First-principles data

Task: estimate the dielectric-dependent PBE0 result for amorphous Ge₀.₉Sc₀.₁O₁.₄₂N₀.₃₅/4H-SiC (remark: a learned potential made the glass).
Answer: theoretical energy gap of the insulator 5.142 eV

Q: What does dielectric-dependent PBE0 give for amorphous Al0.7Si0.3O1N0.43 on GaN (remark: a learned potential made the glass)?
A: The theoretical energy gap of the insulator is 6.12 eV.

Task: estimate the dielectric-dependent PBE0 result for amorphous Al₀.₉Sr₀.₁O₁.₄₅/GaN (remark: a learned potential made the glass).
Answer: theoretical energy gap of the insulator 7.158 eV